With r²SCAN, harmonic, we obtain for Ti4Ga3 intermetallic [P6/mmm] a ratio of the frequencies just above and just below the lowest phonon gap in r2SCAN (1 for a gapless spectrum) of 1, an E_ZPE (r2SCAN) of 37.9 meV per atom and a S_vib(298 K, r2SCAN) of 192.5 J/(mol K). Calculations on GeAs [R3m] with a learned potential, harmonic, at constant volume, on a structure that the potential relaxed and DFT didn't yield a harmonic heat capacity at 298 K by a learned potential of 46.6 J/(mol K). With r²SCAN, quasi-harmonic to first order, at constant pressure, with the electrons' part, if any, we obtain for orthorhombic BaNi2P4 a CP (r²SCAN, T = 300 K) of 157.5 J/(mol K). Calculations on NiGa intermetallic [R-3m] with PET-OMAD-S (machine-learned potential) yield a mean linear thermal expansivity at room temperature of 22.38 ×10⁻⁶ K⁻¹, a thermodynamic Grüneisen parameter γth at room temperature of 3.088, an isobaric heat capacity at room temperature of 50.48 J/(mol K) and an entropy S at T = 298.15 K of 73.80 J/(mol K). In the lab, NiGa (Pm-3m) shows a linear thermal expansion coefficient of 15.7 10⁻⁶/K (293 K, provisional recommended values). Calculations on SrPtBe intermetallic [P2_13] with a learned potential, harmonic, on a structure that the potential relaxed and DFT didn't yield an edge ratio ν_high/ν_low of the lowest-lying vibrational band gap predicted by an ML potential (1 for a gapless spectrum) of 1.11, a vibrational zero-point energy calculated with a machine learning force field of 36.0 meV per atom and a vibrational contribution to the entropy at T = 298 K (ML potential) of 110.1 J/(mol K). Calculations on Heusler TmNi2Sn with r²SCAN, quasi-harmonic to first order, at constant pressure, with the electrons' part, if any yield a CP (r²SCAN, T = 300 K) of 102.4 J/(mol K). With PBEsol with the coupling to phonons, we obtain for lanthanum hexaboride (LaB6) [Pm-3m] a Sommerfeld coefficient of 2.41 mJ/(mol K²). In the lab, it shows a Sommerfeld coefficient of 2.303 mJ/(mol K²) (single crystal, low-temperature specific heat). With a learned potential, quasi-harmonic to first order, at constant pressure, on a structure that the potential relaxed and DFT didn't, we obtain for HoPd7Ge2 [I4/mmm] a heat capacity at constant pressure at 300 K by a learned potential of 243 J/(mol K). With a learned potential, harmonic, at constant volume, on a structure that the potential relaxed and DFT didn't, we obtain for TiGeSb [P4/nmm] a harmonic heat capacity at 298 K by a learned potential of 70.2 J/(mol K). Calculations on sodium lithium antimonide (NaLi5Sb2) [P3m1] with PBEsol yield an entropy S at T = 298.15 K of 238.32 J/(mol K) and a mean long-wavelength refractive index of 2.886. Calculations on lithium nickel molybdenum oxide (Li7NiMo2O10) [P-1] with harmonic phonons (r²SCAN, with PBEsol+U's Born charges) yield a ratio of the frequencies just above and just below the lowest phonon gap in r2SCAN (1 for a gapless spectrum) of 1, an E_ZPE (r2SCAN) of 70.6 meV per atom, a S_vib(298 K, r2SCAN) of 324 J/(mol K) and a harmonic vibrational heat capacity at 298 K calculated with r2SCAN of 374 J/(mol K). With PBEsol, harmonic, at constant volume, we obtain for WOs2Zn [Fm-3m] (element: Zn) a PBEsol harmonic phonon heat capacity CV at 298 K of 94.8 J/(mol K). With PBEsol, harmonic, at constant volume, we obtain for titanium beryllium boride (TiBeB) [Imma] a PBEsol harmonic phonon heat capacity CV at 298 K of 49.2 J/(mol K). With a learned potential, harmonic, on a structure that the potential relaxed and DFT didn't, we obtain for copper beryllium tin telluride (Cu2BeSnTe4) [I-42m] an edge ratio ν_high/ν_low of the lowest-lying vibrational band gap predicted by an ML potential (1 for a gapless spectrum) of 2.09, a vibrational zero-point energy calculated with a machine learning force field of 30.0 meV per atom and a vibrational contribution to the entropy at T = 298 K (ML potential) of 304.0 J/(mol K). Calculations on cubic strontium difluoride (SrF2) with PBEsol yield a lowest q = 0 optical phonon frequency ν_opt (minus sign if imaginary) of 213.0 cm-1 and an entropy S at T = 298.15 K of 82.59 J/(mol K). In the lab, it shows a standard entropy of 82.1 J/(mol K) (298 K). Calculations on Au [Fm-3m] with PBEsol yield a mean linear thermal expansivity at room temperature of 14.55 ×10⁻⁶ K⁻¹, a thermodynamic Grüneisen parameter γth at room temperature of 3.170, an isobaric heat capacity at room temperature of 25.72 J/(mol K) and an entropy S at T = 298.15 K of 48.00 J/(mol K). As measured, it has a linear thermal expansion coefficient of 14.16 10⁻⁶/K (273 K, linear term at 0 C of quadratic fit to measured length), a Grüneisen parameter of 3, a heat capacity of 25.2 J/(mol K) (298 K, commercially pure) and a standard entropy of 11.32 cal/(mol K) (298.16 K, calorimetry). With PBEsol, we obtain for elemental ruthenium (Ru) (3 GPa) a lowest q = 0 optical phonon frequency ν_opt (minus sign if imaginary) of 198.7 cm-1, a mean linear thermal expansivity at room temperature of 5.542 ×10⁻⁶ K⁻¹, a linear thermal expansion coefficient perpendicular to the c axis at room temperature of 4.981 ×10⁻⁶ K⁻¹, a linear thermal expansivity along c at room temperature of 6.663 ×10⁻⁶ K⁻¹, a thermodynamic Grüneisen parameter γth at room temperature of 2.059 and an isobaric heat capacity at room temperature of 23.68 J/(mol K). When Ru (P63/mmc) at ambient pressure is measured, the linear thermal expansion coefficient is 6.4 10⁻⁶/K (298 K). When Ru (hcp, P63/mmc) at ambient pressure is measured, the linear thermal expansion coefficient is 6.7 10⁻⁶/K (in the basal plane, 300 K) and the heat capacity is 24.06 J/(mol K) (298 K). When Ru (hexagonal, P63/mmc) at ambient pressure is measured, the linear thermal expansion coefficient is 8.8 10⁻⁶/K (along c, 323 K). Calculations on BaAg2S2 [P-3m1] (element: Ag) with PBEsol, harmonic yield a ratio of upper to lower edge frequency of the lowest phonon band gap (PBEsol, 1 if no gap) of 1.37, a phonon zero-point energy (ZPE) with the PBEsol functional of 24.2 meV per atom, a harmonic lattice entropy at 298 K from PBEsol phonons of 209.5 J/(mol K), an average Ag vibrational frequency (PBEsol) of 67 cm-1, a PBEsol ⟨F⟩ of Ag of 35 N/m and a single-axis r.m.s. vibration amplitude of silver at 0 K calculated with the PBEsol functional of 0.0512 Å. With PET-OMAD-S (machine-learned potential), we obtain for Ge3Sn [P-4m2] a lowest q = 0 optical phonon frequency ν_opt (minus sign if imaginary) of 53.84 cm-1, a mean linear thermal expansivity at room temperature of 6.393 ×10⁻⁶ K⁻¹, a thermodynamic Grüneisen parameter γth at room temperature of 0.691, an isobaric heat capacity at room temperature of 94.52 J/(mol K) and an entropy S at T = 298.15 K of 147.16 J/(mol K). With a learned potential, harmonic, on a structure that the potential relaxed and DFT didn't, we obtain for Cs6Cu7Cd8Bi31 intermetallic [R3] (element: Cs) an edge ratio ν_high/ν_low of the lowest-lying vibrational band gap predicted by an ML potential (1 for a gapless spectrum) of 1.06, a vibrational zero-point energy calculated with a machine learning force field of 14.1 meV per atom, a vibrational contribution to the entropy at T = 298 K (ML potential) of 2933 J/(mol K), an average vibrational frequency of Cs from a machine-learning potential of 39 cm-1 and a single-axis rms vibrational amplitude of cesium at 298 K with a machine learning interatomic potential of 0.241 Å. With a learned potential, harmonic, at constant volume, on a structure that the potential relaxed and DFT didn't, we obtain for Zr2Zn intermetallic [I4/mmm] a harmonic heat capacity at 298 K by a learned potential of 71.7 J/(mol K). Calculations on potassium sodium gold telluride (KNa2AuTe) [I4mm] (temperature: 300) with PET-OMAD, anharmonic (SCPH), at 300 K (on a structure that the potential relaxed and DFT didn't) yield an equilibrium volume at room temperature (SCPH, MLIP) of 31.55 Å³/atom and a lattice vibrational entropy at room temperature (SCPH, ML force field) of 236.5 J/(mol K). Calculations on BeZnSeTe [R3m] with PET-OMAD-S (machine-learned potential) yield a lowest q = 0 optical phonon frequency ν_opt (minus sign if imaginary) of 58.93 cm-1, a mean linear thermal expansivity at room temperature of 8.023 ×10⁻⁶ K⁻¹, a linear thermal expansion coefficient perpendicular to the c axis at room temperature of 9.287 ×10⁻⁶ K⁻¹, a linear thermal expansivity along c at room temperature of 5.497 ×10⁻⁶ K⁻¹, a thermodynamic Grüneisen parameter γth at room temperature of 0.868 and an isobaric heat capacity at room temperature of 89.00 J/(mol K). With r²SCAN, quasi-harmonic to first order, at constant pressure, with the electrons' part, if any, we obtain for CaB2C4 [Amm2] a CP (r²SCAN, T = 300 K) of 81.2 J/(mol K).